First-principles data

| Compound | Symmetry | Functional | Result |
|---|---|---|---|
| monoclinic lithium cobalt vanadium oxide (Li2CoV3O10) | Pm, no. 6 | PBE+U | conventional cell volume (16 atoms) 204.6 Å³ |
| W3Au | Pm-3n | HSE03 | unit cell volume 127.6 Å³; number of atoms in the cell 8 |
| monoclinic TiHf2S5Se | Cm, no. 8 | HSE06+D3 | volume of the conventional unit cell 398.4 Å³; number of formula units Z 2 |
| rhombohedral scandium magnesium oxide (Sc2MgO4) | R3m, no. 160 | SevenNet-l3i5 (machine-learned potential) | conventional cell volume (hexagonal axes, Z = 3) 262.4 Å³ |
| EuAg2GeSi | I4mm | GGA-PBEsol | cell volume 192.4 Å³; number of atoms in the cell 10; volume per atom 19.24 Å³ |
| trigonal zinc iron iridium oxide (ZnFeIrO6) | P-31c, no. 163 | r2SCAN+U | volume of the unit cell 191.2 Å³; number of atoms in the cell 18 |
| rhombohedral AuGaSeTe | R3m, no. 160 | GGA-PBEsol | unit cell volume (hexagonal axes) 325.5 Å³; number of atoms in the cell 12 |
| trigonal Ta2O2N | P-3, no. 147 | r²SCAN | unit-cell volume (Z = 6) 348.9 Å³ |
| cubic iron copper oxide (Fe3CuO) | Pm-3m, no. 221 | BEEF-vdW | unit cell volume 56.87 Å³; number of formula units Z 1; volume per atom 11.37 Å³ |
| rhombohedral Bi4S3Te3 | R3m, no. 160 | PBE+D3(BJ) | unit cell volume (hexagonal axes) 875.3 Å³; number of formula units Z 3 |
| Pb3CdTe4 | I4/mmm | PET-OMat-S (machine-learned potential) | unit cell volume (Z = 4) 1085 Å³ |
| monoclinic silver cadmium tin sulfide (Ag2CdSnS4) | Pm, no. 6 | GGA-PBEsol | cell volume V 191.3 Å³; number of atoms in the cell 8 |